Simulation summary

At the r²SCAN+rVV10 and r²SCAN level, BaS3Sn2 (P2_1/m, No. 11) shows a Froehlich coupling parameter of the electron polaron of 1.70, a binding energy of the electron polaron of 46 meV, a m*_pol (electron) of 0.86 m0, a hole Fröhlich coupling constant of 1.50, a h⁺ polaron binding energy of 40 meV and a hole polaron effective mass of 0.89 m0.
According to DFT (r2SCAN), Ca3Hf4O12Sr (Pm, No. 6) has a Froehlich coupling parameter of the electron polaron of 2.78, a binding energy of the electron polaron of 206 meV and an effective longitudinal optical phonon frequency of 71 meV.
According to r²SCAN+rVV10 and r²SCAN, Rb2S2 (P-62m) has a Froehlich coupling parameter of the electron polaron of 2.96, a binding energy of the electron polaron of 66 meV, a m*_pol (electron) of 1.2 m0, a hole Fröhlich coupling constant of 6.45 and an effective longitudinal optical phonon frequency of 21 meV.
According to DFT (r2SCAN), La4O4S3 (Amm2) has a Froehlich coupling parameter of the electron polaron of 2.01, a binding energy of the electron polaron of 95 meV, a m*_pol (electron) of 0.88 m0, a hole Fröhlich coupling constant of 3.35, a h⁺ polaron binding energy of 157 meV and an effective longitudinal optical phonon frequency of 45 meV.
At the DFT (r2SCAN) level, sodium dodecaborate (P2_1/c, No. 14) shows a Froehlich coupling parameter of the electron polaron of 2.67, a binding energy of the electron polaron of 66 meV, a m*_pol (electron) of 0.94 m0 and an effective longitudinal optical phonon frequency of 24 meV.
According to DFT (r2SCAN), As2BaMg2O8 (R-3, No. 148) has a Froehlich coupling parameter of the electron polaron of 3.01, a binding energy of the electron polaron of 140 meV, a m*_pol (electron) of 0.84 m0, a hole Fröhlich coupling constant of 7.17 and an effective longitudinal optical phonon frequency of 45 meV.
According to r²SCAN+rVV10 and r²SCAN, Se2TlTm (R-3m, No. 166) has a Froehlich coupling parameter of the electron polaron of 2.23, a binding energy of the electron polaron of 45 meV, a m*_pol (electron) of 1.4 m0, a hole Fröhlich coupling constant of 1.25, a h⁺ polaron binding energy of 25 meV and a hole polaron effective mass of 0.34 m0.
According to r²SCAN+rVV10 and r²SCAN, boron thiophosphate (I222, No. 23) has a Froehlich coupling parameter of the electron polaron of 0.612, a binding energy of the electron polaron of 44 meV, a m*_pol (electron) of 1.1 m0, a hole Fröhlich coupling constant of 0.678, a h⁺ polaron binding energy of 48 meV and a hole polaron effective mass of 1.8 m0.
According to DFT (r2SCAN), Ag2BaF2SrTe2 (P4mm, No. 99) has a Froehlich coupling parameter of the electron polaron of 1.31, a binding energy of the electron polaron of 32 meV, a m*_pol (electron) of 0.35 m0 and an effective longitudinal optical phonon frequency of 24 meV.
According to r²SCAN+rVV10 and r²SCAN, C6H3Li2N3O7 (P2_1, No. 4) has a Froehlich coupling parameter of the electron polaron of 7.10, a hole Fröhlich coupling constant of 9.71 and an effective longitudinal optical phonon frequency of 64 meV.
According to r²SCAN+rVV10 and r²SCAN, BaSrMgSbP (Cmc21) has a Froehlich coupling parameter of the electron polaron of 0.922, a binding energy of the electron polaron of 23 meV, a m*_pol (electron) of 0.44 m0, a hole Fröhlich coupling constant of 1.09, a h⁺ polaron binding energy of 27 meV and a hole polaron effective mass of 0.60 m0.
According to DFT (r2SCAN), CuGaSSe (I2_12_12_1, No. 24) has a Froehlich coupling parameter of the electron polaron of 0.192, a binding energy of the electron polaron of 6.8 meV, a m*_pol (electron) of 0.13 m0, a hole Fröhlich coupling constant of 0.408, a h⁺ polaron binding energy of 14 meV and an effective longitudinal optical phonon frequency of 35 meV.